DFT results

At the r2SCAN with hybrid band edges level, a Ho2O3 gate dielectric on Ge (remark: a learned potential made the glass; this method failed its lab check; 4f levels left out) shows a conduction band offset ΔEc (positive if lower in Ge) of 2.266 eV and a valence band offset ΔEv (positive if lower in Ho2O3) of 2.36 eV.
According to r2SCAN with hybrid band edges, a DyO1.09N0.27 gate dielectric on GaN (remark: a learned potential made the glass; this method failed a lab check: barrier for electrons; 4f levels left out) has a conduction band offset ΔEc (positive if lower in GaN) of 1.011 eV.
According to r2SCAN+rVV10 with HSE06 band edges, an orthorhombic TiSi(110)/cuprite Cu2O(110) stack (remark: this method failed a lab check: a barrier's change between two metals on one substrate) has an n-type barrier height of 0.82 eV and a p-type barrier height of 1.13 eV.
According to r2SCAN+rVV10 with HSE06 band edges, Pt(001) on In2O3(0001) (corundum structure) has an n-type barrier height of 0.0693 eV.